First-principles data

r2SCAN run on Zn2SiS4 (I-42m), calculated at 600 K finished: cubic-to-harmonic force ratio in percent at classical thermal displacements = 23, % of heat-carrying phonon scattering from 4ph processes = 20, off-diagonal contribution to lattice thermal conductivity in percent = 3
HSE06 run on Ca4Ag4Bi4Ge4(OH)3Se14Cl (P-1) finished: calculated bandgap energy = 1.2 eV
HSE06 run on YGaGe (Cc) finished: calculated bandgap energy = 0.0 eV
r2SCAN run on Hf3ZrO8 (I-42m) finished: electric field gradient V_zz at Zr = 5.96 ×10²¹ V/m², asymmetry parameter of the electric field gradient at Zr = 0.00, magnitude of the Zr quadrupole coupling constant = 25.3 MHz, highest Zr NQR frequency = 7.60 MHz
r2SCAN+SOC run on ZrWN (Imma) finished: DOS within ~0.2 eV of E_F = 0.407 states/eV per atom
r2SCAN run on BaMgZn3 (P42/mmc) finished: ρ × λ (worst axis) = 18.1 ×10⁻¹⁶ Ω m²
r2SCAN run on LaScNi10 (Pmmm), neutral Ni vacancy (site 2 of 5), 24-atom cell, from the pure elements finished: ΔE_f = 1.5 eV
r2SCAN run on CaFe3N3 (P21/m) finished: electron density-of-states effective mass = 8.3 m_0, N_C (300 K) = 6e+20 cm⁻³, energy separation to the next conduction band of the same spin = 0.05 eV, effective mass of holes = 1.9 m_0, density-of-states mass m_d* for holes = 4.0 m_0, valence band effective density of states N_v at 300 K = 2e+20 cm⁻³
r2SCAN run on Co2Ni3Rh (C2/m) finished: formation energy per atom = 0.0 eV atom⁻¹
PBEsol run on BAl4As4Sb (I-4m2) (remark: without LO-TO splitting) finished: highest optical phonon frequency at Γ = 552 cm⁻¹
r2SCAN run on Sr4Ti5Si4O22 (C2/m), at 300 K finished: phonon frequency below which 50% of the heat is carried for a grain size of 100 nm = 80 cm⁻¹, phonon frequency below which 90% of the heat is carried for a grain size of 100 nm = 346 cm⁻¹
r2SCAN run on Cd2ZnTe3 (Cc), neutral vacant zinc site finished: change in total cell magnetization due to one vacancy = 0.00 μB
AM05 run on HfV2N (P4/nmm), in the HfTa2N lattice finished: net spin moment = 0.2 μB per atom
r2SCAN+rVV10 run on glassy Ga0.79Si0.21O1.6 (remark: a learned potential made the glass) finished: glass-limit thermal conductivity at 300 K from Cahill's formula = 1.0 W/(m·K), high-temperature amorphous limit of thermal conductivity (Cahill–Pohl) = 1.2 W/(m·K), P-wave velocity V_P = 5.43 km s⁻¹, transverse speed of sound = 2.87 km s⁻¹
HSE06 + spin-orbit coupling run on GaAs0.1875P0.8125/AlAs0.125P0.875 on GaP(110) finished: electron barrier from GaAs0.1875P0.8125 into AlAs0.125P0.875 = -0.593 eV, hole barrier from GaAs0.1875P0.8125 into AlAs0.125P0.875 = 0.618 eV, calculated bandgap of GaAs0.1875P0.8125 = 2.025 eV, calculated bandgap of AlAs0.125P0.875 = 2.050 eV
r2SCAN+U run on YVF5 (C2/c) finished: avg. spin mag. moment per V (own + induced) = 3 μB